Computed values

Crystal & Symmetry & Case & Theory & Adsorption energy E$_{ads}$ of CO calculated with the HSE06 hybrid functional [eV] \\
\hline
cubic CsPaO$_3$ (cesium protactinium oxide) & Pm$\bar{3}$m & (1 0 0) facet & the study of adsorption in HSE06 (starting from r2SCAN's structures) & -0.24 \\